Calculations on OsGa3 in P4_2/mnm, tetragonal with fully quasi-harmonic phonons in HSE06 (with r2SCAN's k-mesh correction) yield a mean linear thermal expansion at 300 K in the full quasi-harmonic approximation by HSE06 of 5.7 10⁻⁶/K.